When Y2AlSi (#11) is calculated with r²SCAN, the net moment is 0.00 μB/formula unit.

We ran HSE06 on MoCdInF6 (P312) (remark: another spin order may be lower) and found that its net moment is 3.00 μB/formula unit.

When FrPaO3 (#221) is calculated with r2SCAN+rVV10, the net moment is 0.00 μB/formula unit.

We ran r²SCAN on Zr5Pb4 (#193) and found that its net moment is 0.00 μB/formula unit.

When CoZnO2 (#156) is calculated with GGA-PBEsol (remark: not the ground state), the net moment is 3.02 μB/formula unit.

When Ca4Bi2O9 (#165) is calculated with r²SCAN, the net moment is 0.00 μB/formula unit.

When 1T-TiTe2 (P-3m1) is calculated with r2SCAN+D4, the net moment is 0.00 μB/formula unit.

We ran r2SCAN+rVV10 on CuCdZnO3 (P-3m1) (remark: another spin order may be lower) and found that its net moment is 1.00 μB/formula unit.

When Fe2Ni (#65) is calculated with GGA-PBEsol (remark: another spin order may be lower), the net moment is 5.92 μB/formula unit.

When W2Si3O12 (#60) is calculated with r²SCAN, the net moment is 0.00 μB/formula unit.

When LaPr6Pd (#187) is calculated with r²SCAN (remark: 4f moments left out; the magnetic order is undecided), the net moment is 0.00 μB/formula unit.

We ran GGA-PBE on Lu3In5 (#63) and found that its net moment is 0.00 μB/formula unit.

When BiBr3 (#12) is calculated with HSE06+D3, the net moment is 0.00 μB/formula unit.

We ran GGA-PBEsol on Y2CoIr2Pd (#12) (remark: not the ground state) and found that its net moment is 1.29 μB/formula unit.

We ran r2SCAN+U on Sr3MoO6 (R-3) and found that its net moment is 0.00 μB/formula unit.

When Cr2GaN (R-3m) is calculated with r²SCAN (remark: another spin order may be lower), the net moment is 4.92 μB/formula unit.